Simulation summary

| compound | space group | method | result |
|---|---|---|---|
| MnRhAsO$_{6}$ | P-31c | r2SCAN+U | unscreened plasma frequency 1.31 eV; √⟨v_F²⟩ 1.29 ×10⁵ m/s; interconnect figure of merit ρλ 40.7 ×10⁻¹⁶ Ω m²; minimum plasma energy ħω_p 1.30 eV; largest principal value of ω$_{p}$ 1.31 eV; product of resistivity and electron mean free path along the most favourable axis 40.1 ×10⁻¹⁶ Ω m² |
| Yb7Au3 | P63mc | r²SCAN | unscreened plasma frequency 1.74 eV; √⟨v_F²⟩ 1.96 ×10⁵ m/s; interconnect figure of merit ρλ 34.0 ×10⁻¹⁶ Ω m²; minimum plasma energy ħω_p 1.65 eV; largest principal value of ω$_{p}$ 1.90 eV; product of resistivity and electron mean free path along the most favourable axis 28.0 ×10⁻¹⁶ Ω m² |
| TaMnGaC | P63mc | r²SCAN | unscreened plasma frequency 2.69 eV; √⟨v_F²⟩ 4.25 ×10⁵ m/s; interconnect figure of merit ρλ 30.7 ×10⁻¹⁶ Ω m²; minimum plasma energy ħω_p 1.20 eV; largest principal value of ω$_{p}$ 3.18 eV; product of resistivity and electron mean free path along the most favourable axis 22.2 ×10⁻¹⁶ Ω m² |
| RuPtAl2 | Fm-3m | r²SCAN | unscreened plasma frequency 4.49 eV; √⟨v_F²⟩ 6.45 ×10⁵ m/s; interconnect figure of merit ρλ 20.0 ×10⁻¹⁶ Ω m² |
| CeGd$_{3}$S$_{4}$ | C2/m | r²SCAN | unscreened plasma frequency 3.80 eV; √⟨v_F²⟩ 4.88 ×10⁵ m/s; interconnect figure of merit ρλ 19.1 ×10⁻¹⁶ Ω m²; minimum plasma energy ħω_p 3.02 eV; largest principal value of ω$_{p}$ 4.38 eV; product of resistivity and electron mean free path along the most favourable axis 15.4 ×10⁻¹⁶ Ω m² |
| CoNi4Rh2Ir | P2/m | r²SCAN | unscreened plasma frequency 5.90 eV; √⟨v_F²⟩ 4.12 ×10⁵ m/s; interconnect figure of merit ρλ 6.70 ×10⁻¹⁶ Ω m²; minimum plasma energy ħω_p 4.59 eV; largest principal value of ω$_{p}$ 7.00 eV; product of resistivity and electron mean free path along the most favourable axis 4.91 ×10⁻¹⁶ Ω m² |
| Ca$_{3}$Pd$_{4}$Sb$_{4}$ | Immm | r²SCAN | unscreened plasma frequency 3.32 eV; √⟨v_F²⟩ 4.96 ×10⁵ m/s; interconnect figure of merit ρλ 23.8 ×10⁻¹⁶ Ω m²; minimum plasma energy ħω_p 2.42 eV; largest principal value of ω$_{p}$ 3.79 eV; product of resistivity and electron mean free path along the most favourable axis 18.7 ×10⁻¹⁶ Ω m² |
| Nb$_{6}$VW$_{5}$ | Immm | r²SCAN | unscreened plasma frequency 5.03 eV; √⟨v_F²⟩ 4.87 ×10⁵ m/s; interconnect figure of merit ρλ 10.4 ×10⁻¹⁶ Ω m²; minimum plasma energy ħω_p 4.78 eV; largest principal value of ω$_{p}$ 5.41 eV; product of resistivity and electron mean free path along the most favourable axis 8.91 ×10⁻¹⁶ Ω m² |
| Ti$_{4}$W$_{2}$Al$_{3}$C$_{3}$ | C2/c | r²SCAN | unscreened plasma frequency 2.89 eV; √⟨v_F²⟩ 3.67 ×10⁵ m/s; interconnect figure of merit ρλ 23.3 ×10⁻¹⁶ Ω m²; minimum plasma energy ħω_p 1.65 eV; largest principal value of ω$_{p}$ 3.47 eV; product of resistivity and electron mean free path along the most favourable axis 16.8 ×10⁻¹⁶ Ω m² |
| CaScAg$_{6}$ | C2/m | r²SCAN | unscreened plasma frequency 4.57 eV; √⟨v_F²⟩ 5.69 ×10⁵ m/s; interconnect figure of merit ρλ 14.6 ×10⁻¹⁶ Ω m²; minimum plasma energy ħω_p 4.01 eV; largest principal value of ω$_{p}$ 4.99 eV; product of resistivity and electron mean free path along the most favourable axis 12.4 ×10⁻¹⁶ Ω m² |
| BaRh$_{2}$GeP | I4mm | r²SCAN | unscreened plasma frequency 3.59 eV; √⟨v_F²⟩ 5.03 ×10⁵ m/s; interconnect figure of merit ρλ 20.9 ×10⁻¹⁶ Ω m²; minimum plasma energy ħω_p 2.60 eV; largest principal value of ω$_{p}$ 4.00 eV; product of resistivity and electron mean free path along the most favourable axis 17.2 ×10⁻¹⁶ Ω m² |
| Ce$_{2}$AuP$_{3}$ | Pnma | r²SCAN | unscreened plasma frequency 0.93 eV; √⟨v_F²⟩ 1.56 ×10⁵ m/s; interconnect figure of merit ρλ 110 ×10⁻¹⁶ Ω m²; minimum plasma energy ħω_p 0.91 eV; largest principal value of ω$_{p}$ 0.96 eV; product of resistivity and electron mean free path along the most favourable axis 90.7 ×10⁻¹⁶ Ω m² |
| Ti$_{2}$FeIn | P4/mmm | r²SCAN | unscreened plasma frequency 3.08 eV; √⟨v_F²⟩ 3.31 ×10⁵ m/s; interconnect figure of merit ρλ 18.2 ×10⁻¹⁶ Ω m²; minimum plasma energy ħω_p 2.34 eV; largest principal value of ω$_{p}$ 3.39 eV; product of resistivity and electron mean free path along the most favourable axis 15.9 ×10⁻¹⁶ Ω m² |
| Y$_{5}$Co$_{4}$ | C2/m | r²SCAN | unscreened plasma frequency 1.32 eV; √⟨v_F²⟩ 1.69 ×10⁵ m/s; interconnect figure of merit ρλ 53.0 ×10⁻¹⁶ Ω m²; minimum plasma energy ħω_p 1.18 eV; largest principal value of ω$_{p}$ 1.52 eV; product of resistivity and electron mean free path along the most favourable axis 44.4 ×10⁻¹⁶ Ω m² |
| LaRhGe2 | Cmcm | r²SCAN | unscreened plasma frequency 4.59 eV; √⟨v_F²⟩ 6.21 ×10⁵ m/s; interconnect figure of merit ρλ 15.1 ×10⁻¹⁶ Ω m²; minimum plasma energy ħω_p 2.52 eV; largest principal value of ω$_{p}$ 5.63 eV; product of resistivity and electron mean free path along the most favourable axis 10.1 ×10⁻¹⁶ Ω m² |
| CoNiSb4 | P2/m | r²SCAN | unscreened plasma frequency 3.95 eV; √⟨v_F²⟩ 6.96 ×10⁵ m/s; interconnect figure of merit ρλ 22.6 ×10⁻¹⁶ Ω m²; minimum plasma energy ħω_p 2.92 eV; largest principal value of ω$_{p}$ 4.88 eV; product of resistivity and electron mean free path along the most favourable axis 15.1 ×10⁻¹⁶ Ω m² |